DFT results

| crystal | symmetry | method | remark | result |
|---|---|---|---|---|
| monoclinic In2SiTe6 | C2/c, #15 | r²SCAN+rVV10 | - | elastic tensor component C46 6.2 GPa |
| glassy Al0.75Hf0.25O1.35N0.18 | - | r²SCAN+rVV10 | a learned potential made the glass | specific heat capacity in the harmonic approximation at 100 K 0.151 J/g·K; specific heat capacity in the harmonic approximation at 150 K 0.254 J/g·K; specific heat capacity in the harmonic approximation at 200 K 0.344 J/g·K; specific heat capacity in the harmonic approximation at 250 K 0.418 J/g·K; specific heat capacity in the harmonic approximation at 300 K 0.475 J/g·K; specific heat capacity in the harmonic approximation at 400 K 0.553 J/g·K |